Computed values

Task: estimate the r²SCAN result for Sc2HfN3 (P-3m1).
Answer: contrast of the reflectance between polarisations at 633 nm 4 points, mean ε2 of the transitions between bands from 800 to 2500 nm 5.3, mean absorption of a small sphere in water from 700 to 1350 nm 22.8 μm² per μm³ and mean absorption of a small sphere in water from 400 to 700 nm 20.1 μm² per μm³

Q: What does r²SCAN give for yttrium scandium oxide (YSc2O4) (Cmcm)?
A: The contrast of the reflectance between polarisations at 633 nm is 43 points, the mean ε2 of the transitions between bands from 800 to 2500 nm is 8.1, the mean absorption of a small sphere in water from 700 to 1350 nm is 22.0 μm² per μm³ and the mean absorption of a small sphere in water from 400 to 700 nm is 17.0 μm² per μm³.

Q: What does r²SCAN give for strontium lanthanum carbide (Sr4La5C18) (C2/c)?
A: The contrast of the reflectance between polarisations at 633 nm is 39 points, the mean ε2 of the transitions between bands from 800 to 2500 nm is 9.5, the mean absorption of a small sphere in water from 700 to 1350 nm is 30.7 μm² per μm³ and the mean absorption of a small sphere in water from 400 to 700 nm is 16.3 μm² per μm³.